Simulation summary

* Bi2NiLa (P4/nmm, tetragonal): SevenNet-l3i5 (machine-learned potential) (remark: without LO-TO splitting) top zone-centre optical mode 126 1/cm